Simulation summary

formula	symmetry	theory	BH_max limit [kJ/m³]	total spin magnetisation (μ₀M_spin) [T]
NiPd14Ga	Amm2	r2SCAN with spin–orbit coupling	10	0.23